Simulation summary

When K2IrCuH6 [P-3m1] is calculated with r2SCAN shifted to the HSE06 gap, the refractive index at 589 nm (across c) is 1.83 and the refractive index at 589 nm (along c) is 2.22. When TlAgB2Br8 [R-3] is calculated with r2SCAN+rVV10 shifted to the HSE06 gap, the refractive index at 589 nm (across c) is 2.06 and the refractive index at 589 nm (along c) is 2.05. When C10H10Cl4I2N2O2U [C2/m] is calculated with r2SCAN+rVV10 shifted to the HSE06 gap, the refractive index at 589 nm (at 43° from a) is 1.68, the refractive index at 589 nm (along b) is 1.86 and the refractive index at 589 nm (at 30° from c) is 2.05. When C4H20MnN4Te2 [C2/c] is calculated with r2SCAN+rVV10 shifted to the HSE06 gap, the refractive index at 589 nm (along b) is 1.86, the refractive index at 589 nm (at 47° from c) is 1.91 and the refractive index at 589 nm (at 27° from a) is 2.05.